Calculated properties

r2SCAN+SOC gives In4B2As3Sb3 (P3m1) a unit cell volume (Z = 1) of 320.3 Å³.
MACE-MPA-0 (machine-learned potential) predicts that SnSiO4 (C2) has a volume of the unit cell of 445.4 Å³ and a number of formula units Z of 4.
r2SCAN+rVV10 predicts that Re2WTaTe8 (Pm) has a unit cell volume of 315.8 Å³ and a number of formula units Z of 1.
HSE gives Ga13C2 (R-3m) a cell volume V (hexagonal axes, Z = 3) of 888.6 Å³ and a volume per atom of 19.75 Å³.
r²SCAN predicts that TiPd5Cu2 (I4/mmm) has a conventional cell volume (Z = 2) of 224.3 Å³.
r²SCAN predicts that MgPtSi (P21/c) has a unit cell volume of 197.4 Å³, a number of formula units Z of 4 and a volume per atom of 16.45 Å³.
LDA predicts that ZrOTe (P4/nmm) has a unit cell volume (Z = 2) of 111.9 Å³.
GGA-PBEsol gives CuSO4 (I-4) a cell volume V of 157.0 Å³ and a number of atoms in the cell of 12.
MS2 gives GaAlSb2 (P3m1) a conventional cell volume of 115.5 Å³, a number of formula units Z of 1 and a volume per atom of 28.87 Å³.
GGA-PBEsol predicts that TiCrC2 (P63/mmc) has a unit cell volume of 70.96 Å³ and a number of atoms in the cell of 8.
r2SCAN+rVV10 predicts that Fr2Te (Fm-3m) has a cell volume (12 atoms) of 729.0 Å³.
MACE-MPA-0+D3(BJ) (machine-learned potential) gives alpha-cristobalite silicon(IV) oxide (P43212) a cell volume of 168.2 Å³, a number of formula units Z of 4 and a volume per atom of 14.01 Å³.
GGA-PBEsol predicts that In4SeS (R-3m) has a unit cell volume (hexagonal axes) of 912.7 Å³ and a number of atoms in the cell of 36.
HSE06+D3(BJ) gives Zr3SSe3Te2 (P3m1) a unit cell volume (Z = 1) of 222.8 Å³.
r²SCAN gives Sc2Ru3Cu (R-3m) a volume of the conventional unit cell (hexagonal axes, 18 atoms) of 284.2 Å³ and a volume per atom of 15.79 Å³.
r2SCAN+rVV10 predicts that HgSnCl6 (P312) has a conventional cell volume (8 atoms) of 197.4 Å³.
LDA predicts that hafnium(IV) sulfide (P-6m2) has a cell volume (9 atoms) of 189.3 Å³.
PET-OMat-S+D3(BJ) (machine-learned potential) predicts that chalcopyrite ZnSnN2 (I-42d) has a volume of the unit cell of 217.8 Å³ and a number of formula units Z of 4.
SG4 gives Sn3SiO8 (C222) a volume of the unit cell of 296.8 Å³ and a number of formula units Z of 2.
r²SCAN gives CoNi3Cu3 (R3m) a volume of the unit cell (hexagonal axes) of 229.7 Å³ and a number of atoms in the cell of 21.
GGA-PBE predicts that GeSi2 (I41/amd) has a cell volume V (Z = 4) of 258.4 Å³.
r²SCAN predicts that gallium monosulfide (R3m) has a volume of the conventional unit cell (hexagonal axes) of 270.7 Å³ and a number of formula units Z of 6.
HSE gives Y2PdGe (Amm2) a unit cell volume (Z = 2) of 183.2 Å³ and a volume per atom of 22.90 Å³.
SevenNet-l3i5 (machine-learned potential) predicts that MgCdZn2S4 (P3m1) has a unit cell volume (8 atoms) of 179.2 Å³.
r2SCAN+rVV10 gives NiSn6Bi (C2/m) a conventional cell volume (Z = 4) of 909.7 Å³.
GGA-PBEsol predicts that SnGe2SiO8 (Immm) has a conventional cell volume of 233.8 Å³ and a number of formula units Z of 2.
GGA-PBEsol predicts that CsNa2Bi (R-3m) has a conventional cell volume (hexagonal axes) of 468.9 Å³ and a number of atoms in the cell of 12.
HSE predicts that KLi2AcBi2 (P-3m1) has a cell volume V of 191.6 Å³, a number of atoms in the cell of 6 and a volume per atom of 31.94 Å³.
r²SCAN gives SrB2S4 (R-3) a unit cell volume (hexagonal axes, 63 atoms) of 1423 Å³ and a volume per atom of 22.58 Å³.
r2SCANh gives ZnZrN2 (R-3m) a cell volume V (hexagonal axes, Z = 3) of 135.2 Å³.
r²SCAN gives AgCuCdGaS4 (I-4) a volume of the unit cell of 341.0 Å³ and a number of formula units Z of 2.
GGA-PBE predicts that NaBaIn2GaP4 (P-42m) has a cell volume V (9 atoms) of 257.6 Å³ and a volume per atom of 28.62 Å³.